First-principles data

Sc3Pd2Al3 (P-62m)
functional: DFT (r2SCAN)
size of the Pd NMR quadrupolar coupling C_Q: 190 MHz
highest nuclear quadrupole resonance frequency of palladium: 56.9 MHz
V_zz at the Al nucleus: -2.00 ×10²¹ V/m²
EFG asymmetry (Al): 0.89
size of the Al NMR quadrupolar coupling C_Q: 7.08 MHz
highest nuclear quadrupole resonance frequency of aluminum: 1.91 MHz

Cs2Na2CdP2 (R-3m)
functional: DFT (PBEsol)
remark: doubtful
static dielectric constant: 9.3

Ca2CrNbO6 (P2_1/c)
functional: r2SCAN+U
energy offset ΔE to the next same-spin valence band: 0.16 eV

87R-SiC (R3m), +2.4% biaxial strain in the (0001) plane
functional: PET-OMAD-S+D3(BJ) (machine-learned potential)
strain energy E_s: 20.48 meV per atom
mean in-plane stress (negative in compression): 12.81 GPa

Mg2ZnF6 (Pnnm)
functional: DFT (r2SCAN)
V_zz at the Mg nucleus: 0.51 ×10²¹ V/m²
EFG asymmetry (Mg): 0.71
size of the Mg NMR quadrupolar coupling C_Q: 2.47 MHz
highest nuclear quadrupole resonance frequency of magnesium: 0.686 MHz
V_zz at the Zn nucleus: -3.26 ×10²¹ V/m²
EFG asymmetry (Zn): 0.71

Ag6Au5Sb (C2/m)
functional: DFT (r2SCAN)
unscreened plasma energy of the conduction electrons: 6.01 eV
minimum unscreened plasma energy over polarizations: 5.96 eV
−ε_1/ε_2 at 633 nm: 1.5
absorptance averaged over the solar spectrum in the opaque limit: 23 %
luminous transmittance T_lum for a 10 nm thin film: 34 %
hyperbolic bandwidth: 0.00 eV

Ba2SrMgS4 (P2/m)
functional: DFT (PBEsol)
B_0: 52 GPa

SrGaGe3 (P21/m)
functional: DFT (r2SCAN)
4s orbital population per Ga atom (occupied states): 1.1
Ga 4s-band center vs. E_F (occupied states): -7.34 eV
4p orbital population per Ga atom (occupied states): 2.1
Ga 4p-band center vs. E_F (occupied states): -4.23 eV
4s orbital population per Ge atom (occupied states): 1.4
Ge 4s-band center vs. E_F (occupied states): -9.06 eV

CrAsSe (P213)
functional: DFT (PBEsol)
mean atomic volume: 18.2 Å3/atom

AsSeS glass (atomic ratio As:Se:S = 5:68:27)
functional: r2SCAN+rVV10
remark: a learned potential made the glass; this method failed its lab check; its conductivities tend to be low
harmonic Allen-Feldman heat conductivity at 300 K: 0.127 W/(m·K)
heat diffusivity at 300 K: 0.0985 mm²/s

Li2NpCl6 (P4_2/mnm)
functional: DFT (r2SCAN)
E_above_hull: 0.0 meV per atom
atomisation energy per atom: 3.83 eV per atom
ρ: 3.52 g/cm^3
spin-orbit-corrected formation energy per atom: -2.131 eV per atom

Na5Li4Ti5O14 (P1)
functional: r2SCAN+U
average net Bader charge per Na atom: 0.86 e
average net Bader charge per Li atom: 0.90 e
average net Bader charge per Ti atom: 2.28 e
average net Bader charge per O atom: -1.38 e

SrV4S7 (P21/c)
functional: DFT (r2SCAN)
average net Bader charge per Sr atom: 1.63 e
average net Bader charge per V atom: 1.50 e
average net Bader charge per S atom: -1.09 e

CuInMo2O8 (C2/c)
functional: DFT (r2SCAN)
C46: -10.3 GPa

NiCrTe2 (P21/c)
functional: r2SCAN+rVV10
N(E_F): 0.28 per eV per atom

rhombohedral beta-CuSCN, hydrogen interstitial, under the most favorable growth conditions for the defect
functional: r2SCAN with HSE06 band edges
defect formation energy of the +1 charge state for E_F at the valence band edge: 1.26 eV
defect formation energy of the 0 charge state for E_F at the valence band edge: 1.41 eV
defect formation energy of the -1 charge state for E_F at the valence band edge: 2.52 eV